Formula  Space group  System  Theory  Remark  Result
Ta2Au2C  R-3m  -  SevenNet-l3i5 (machine-learned potential)  -  shear modulus (Hill average) 47.89 GPa; Young's modulus (Hill average) 132.9 GPa; elastic constant C11 248.5 GPa; elastic constant C12 160.2 GPa; elastic constant C13 167.0 GPa; elastic constant C33 310.5 GPa
Mg-Hf compound Mg$_3$Hf$_2$  R$\bar{3}$m  -  SevenNet-l3i5 (machine-learned potential)  -  shear modulus (Hill average) 17.20 GPa; Young's modulus (Hill average) 45.95 GPa; elastic constant C11 70.29 GPa; elastic constant C12 39.18 GPa; elastic constant C13 25.37 GPa; elastic constant C33 100.6 GPa
SrCuSeF  P4/nmm  -  DFT (PBEsol)  -  shear modulus (Hill average) 30.12 GPa; Young's modulus (Hill average) 78.70 GPa; elastic constant C11 132.5 GPa; elastic constant C12 31.77 GPa; elastic constant C13 50.53 GPa
SnSi5  R32  on the lattice of GeSi5  DFT (r2SCAN)  -  shear modulus (Hill average) 59.19 GPa; Young's modulus (Hill average) 151.1 GPa; elastic constant C11 202.3 GPa; elastic constant C12 74.23 GPa; elastic constant C13 53.94 GPa
Al5N2P2As  R3m  -  PET-OMat-S (machine-learned potential)  -  shear modulus (Hill average) 41.07 GPa; Young's modulus (Hill average) 107.7 GPa; elastic constant C11 137.9 GPa; elastic constant C12 64.13 GPa; elastic constant C13 61.22 GPa; elastic constant C33 227.0 GPa
TiRuO3  R-3m  -  PET-OMat-S (machine-learned potential)  -  shear modulus (Hill average) 19.44 GPa; Young's modulus (Hill average) 56.21 GPa; elastic constant C11 194.8 GPa; elastic constant C12 139.6 GPa; elastic constant C13 202.0 GPa; elastic constant C33 298.0 GPa
Pb3Si3C8  R3m  -  MACE-MPA-0 (machine-learned potential)  doubtful: it relaxed to a cell whose proportions differ from the given one's by over 8%  shear modulus (Hill average) 31.99 GPa; Young's modulus (Hill average) 89.28 GPa; elastic constant C11 193.7 GPa; elastic constant C12 126.4 GPa; elastic constant C13 103.2 GPa; elastic constant C33 227.7 GPa
Y$_2$Rh$_3$Si (yttrium rhodium silicide)  R$\bar{3}$m  -  PET-OMat-S (machine-learned potential)  -  shear modulus (Hill average) 55.01 GPa; Young's modulus (Hill average) 145.6 GPa; elastic constant C11 232.9 GPa; elastic constant C12 75.10 GPa; elastic constant C13 90.08 GPa; elastic constant C33 265.2 GPa
Bi1 Na1 O6 Sc2  R3  -  DFT (PBEsol)  -  shear modulus (Hill average) 57.02 GPa; Young's modulus (Hill average) 148.1 GPa; elastic constant C11 215.8 GPa; elastic constant C12 103.4 GPa; elastic constant C13 73.45 GPa
Rb$_3$LaCl$_6$ (rubidium lanthanum chloride)  C2/m  -  SevenNet-0 (machine-learned potential)  -  shear modulus (Hill average) 4.77 GPa; Young's modulus (Hill average) 12.98 GPa; Poisson's ratio (Hill average) 0.359; longitudinal speed of sound in a polycrystal 2.870 km/s; transverse speed of sound in a polycrystal 1.346 km/s; elastic Debye temperature 133.8 K
Li$_2$MnCl$_4$ (lithium manganese chloride)  Cmmm  -  DFT (PBEsol)  -  shear modulus (Hill average) 15.71 GPa; Young's modulus (Hill average) 39.21 GPa; highest zone-centre vibration of the computed cell 345.2 cm⁻¹; largest spin moment on one atom 4.411 μB; magnetocrystalline anisotropy (positive for an easy axis) -0.003 meV/atom; magnetocrystalline anisotropy per volume (positive for an easy axis) -0.024 MJ/m³
Ta-Au compound Ta$_3$Au$_2$  I4/mmm  -  MACE-MPA-0 (machine-learned potential)  -  shear modulus (Hill average) 62.36 GPa; Young's modulus (Hill average) 169.3 GPa; elastic constant C11 248.9 GPa; elastic constant C12 192.8 GPa; elastic constant C13 159.8 GPa; elastic constant C33 261.8 GPa
NaAg$_2$PS$_4$  I$\bar{4}$2m  -  PET-OMat-S (machine-learned potential)  -  shear modulus (Hill average) 15.79 GPa; Young's modulus (Hill average) 42.05 GPa; elastic constant C11 65.37 GPa; elastic constant C12 34.54 GPa; elastic constant C13 32.91 GPa; elastic constant C33 48.08 GPa
Lu$_2$Ni$_3$MnGe$_4$ (lutetium nickel manganese germanide)  P$\bar{4}$m2  -  MACE-MPA-0 (machine-learned potential)  -  shear modulus (Hill average) 38.25 GPa; Young's modulus (Hill average) 102.4 GPa; elastic constant C11 138.0 GPa; elastic constant C12 90.14 GPa; elastic constant C13 87.08 GPa; elastic constant C33 144.0 GPa
Ti-Ir-Cu compound TiIr$_2$Cu  P4/mmm  -  PET-OMAD-S (machine-learned potential)  -  shear modulus (Hill average) 117.2 GPa; Young's modulus (Hill average) 302.1 GPa; elastic constant C11 367.4 GPa; elastic constant C12 168.2 GPa; elastic constant C13 184.0 GPa; elastic constant C33 340.4 GPa
V$_4$LiCuC$_2$ (vanadium lithium copper carbide)  P$\bar{6}$m2  -  DFT (PBEsol)  -  shear modulus (Hill average) 36.79 GPa; Young's modulus (Hill average) 99.88 GPa; elastic constant C11 259.6 GPa; elastic constant C12 95.92 GPa; elastic constant C13 51.76 GPa; elastic constant C33 169.8 GPa